## LiCuVF7 [C2]
r2SCAN+U results
remark: the magnetic order is undecided
largest atom-resolved magnetic moment: 0.79 μB
lowest energy among non-FM spin configurations, referenced to FM: -9 meV per magnetic atom

## Han purple (BaCuSi₂O₆) [I4/mmm]
r2SCAN+rVV10 results
largest atom-resolved magnetic moment: 0.68 μB
magnetisation μ_0M: 0.00 T
lowest energy among non-FM spin configurations, referenced to FM: -7 meV per magnetic atom

## rhombohedral LiFe₂Cr₃O₈ [R3̄m]
r2SCAN results
largest atom-resolved magnetic moment: 3.60 μB
magnetisation μ_0M: 0.08 T
lowest energy among non-FM spin configurations, referenced to FM: -211 meV per magnetic atom
experimental value: Li0.5FeCr1.5O4 (alloy, spinel): saturation moment per atom 0.0786 μB

## monoclinic Cu₂IO₆ [C2/c]
r2SCAN+rVV10 results
largest atom-resolved magnetic moment: 0.98 μB

## orthorhombic ThVB₄ [Pbam]
PBEsol results
remark: the magnetic order is undecided
largest atom-resolved magnetic moment: 0.11 μB
magnetisation μ_0M: 0.02 T
magnitude of the spin polarisation P at the Fermi energy: 9 %
lowest energy among non-FM spin configurations, referenced to FM: 2 meV per magnetic atom

## monoclinic NaFe₂F₆ [P2]
r2SCAN+U results
remark: the magnetic order is undecided
largest atom-resolved magnetic moment: 4.04 μB
magnetisation μ_0M: 0.00 T
lowest energy among non-FM spin configurations, referenced to FM: -27 meV per magnetic atom

## Lu7Ni3 [P63mc]
PBE results
largest atom-resolved magnetic moment: 0.06 μB
magnetisation μ_0M: 0.04 T
magnitude of the spin polarisation P at the Fermi energy: 28 %
lowest energy among non-FM spin configurations, referenced to FM: 1.2 meV per magnetic atom

## EuB2O3F2 [P-3]
r2SCAN results
remark: the magnetic order is undecided
largest atom-resolved magnetic moment: 6.76 μB
magnetisation μ_0M: 0.93 T
lowest energy among non-FM spin configurations, referenced to FM: 0.0 meV per magnetic atom

## tetragonal BaMnSi [P4/nmm]
r2SCAN results
largest atom-resolved magnetic moment: 3.93 μB
magnetisation μ_0M: 0.00 T
magnitude of the spin polarisation P at the Fermi energy: 0.0 %
lowest energy among non-FM spin configurations, referenced to FM: -190 meV per magnetic atom

## tetragonal FeTiO₄ [I4₁md]
r2SCAN+U results
largest atom-resolved magnetic moment: 3.39 μB
magnetisation μ_0M: 0.76 T
lowest energy among non-FM spin configurations, referenced to FM: 21 meV per magnetic atom

## LiFe2SbO6 [Pmn21]
r2SCAN+U results
largest atom-resolved magnetic moment: 3.95 μB
magnetisation μ_0M: 0.00 T
lowest energy among non-FM spin configurations, referenced to FM: -119 meV per magnetic atom

## rhombohedral Ce₂Pt₈Zn₉ [R3̄m]
PBE results
largest atom-resolved magnetic moment: 0.43 μB
magnetisation μ_0M: 0.00 T
magnitude of the spin polarisation P at the Fermi energy: 0.0 %
lowest energy among non-FM spin configurations, referenced to FM: -3 meV per magnetic atom

## cubic MnCr₂Se₄ [Fd3̄m]
r2SCAN results
largest atom-resolved magnetic moment: 4.24 μB
magnetisation μ_0M: 0.85 T
lowest energy among non-FM spin configurations, referenced to FM: 37 meV per magnetic atom

## hexagonal Zn₂FeScO₅ [P6₃/mmc]
r2SCAN+U results
largest atom-resolved magnetic moment: 3.78 μB
magnetisation μ_0M: 0.00 T
lowest energy among non-FM spin configurations, referenced to FM: -221 meV per magnetic atom

## ThMnPdGe2 [I-4m2]
r2SCAN results
largest atom-resolved magnetic moment: 3.76 μB
magnetisation μ_0M: 0.50 T
magnitude of the spin polarisation P at the Fermi energy: 44 %
lowest energy among non-FM spin configurations, referenced to FM: 44.5 meV per magnetic atom

## rhombohedral AgMnO₃ [R3̄]
r2SCAN+U results
largest atom-resolved magnetic moment: 2.62 μB
magnetisation μ_0M: 0.42 T
magnitude of the spin polarisation P at the Fermi energy: 100 %
lowest energy among non-FM spin configurations, referenced to FM: 40 meV per magnetic atom

## monoclinic LiV₂O₄ [P2/m]
r2SCAN results
largest atom-resolved magnetic moment: 1.27 μB
magnetisation μ_0M: 0.55 T
magnitude of the spin polarisation P at the Fermi energy: 100 %
lowest energy among non-FM spin configurations, referenced to FM: 48 meV per magnetic atom

## AgPtO3 [Cc]
r2SCAN results
largest atom-resolved magnetic moment: 0.31 μB
magnetisation μ_0M: 0.20 T
magnitude of the spin polarisation P at the Fermi energy: 77 %
lowest energy among non-FM spin configurations, referenced to FM: 11 meV per magnetic atom

## tetragonal GdTaGe [P4/nmm]
r2SCAN results
largest atom-resolved magnetic moment: 7.28 μB
magnetisation μ_0M: 1.40 T
magnitude of the spin polarisation P at the Fermi energy: 38 %
lowest energy among non-FM spin configurations, referenced to FM: 14 meV per magnetic atom

## orthorhombic La₃MnN₃ [Cmcm]
r2SCAN results
largest atom-resolved magnetic moment: 2.97 μB
magnetisation μ_0M: 0.00 T
magnitude of the spin polarisation P at the Fermi energy: 0.0 %
lowest energy among non-FM spin configurations, referenced to FM: -40.3 meV per magnetic atom

## tetragonal Na₂VSiO₅ [P4/nmm]
r2SCAN+U results
largest atom-resolved magnetic moment: 0.72 μB
magnetisation μ_0M: 0.00 T
lowest energy among non-FM spin configurations, referenced to FM: -1 meV per magnetic atom